As2Te1.5Se1.5 in C2/m, no. 12, random solid solution by HSE06 => band gap from the valence band maximum to the conduction band edge near k = (0.62, 0, −0.49) 0.89 eV, band gap from the valence band maximum to the conduction band edge near k = (0.03, 0, 0.31) 0.91 eV, band gap from the valence band maximum to the conduction band edge near k = (0.26, 0, −0.47) 0.94 eV, gap from the valence-band maximum to the conduction-band edge at zone-boundary k = (1, 0, 0) 1.04 eV
W(S1−xTex)2 (x = 0.0605) in R3m, no. 160, random solid solution by HSE06 => band gap from the valence band maximum to the conduction band edge near k = (0.33, 0.33, 0) 1.63 eV, band gap from the valence band maximum to the conduction band edge near k = (0.33, 0.33, 0.5) 1.66 eV
La0.375Bi0.625VO4 in I41/amd, random alloy by HSE06 => E_g to the CB edge at Γ 4.37 eV, gap from the valence-band maximum to the conduction-band edge at zone-boundary k = (0.5, 0, 0.5) 4.42 eV
Cu2Cd0.25Zn0.75GeSe4 in I-42m, no. 121, random solid solution by HSE06 => gap from the valence-band maximum to the conduction-band edge at zone-boundary k = (0.5, 0.5, 0) 1.10 eV
GaxB1−xP (x = 0.967) in P6_3mc, no. 186, random solid solution by HSE06 => band gap from the valence band maximum to the conduction band edge at M 2.17 eV, band gap from the valence band maximum to the conduction band edge near k = (0.45, 0, 0.33) 2.19 eV
CuScxGa1−xO2 (x = 0.733) in R-3m, no. 166, random solid solution by HSE06 => gap from the valence-band maximum to the conduction-band edge at zone-boundary k = (0.5, 0, 0.5) 3.61 eV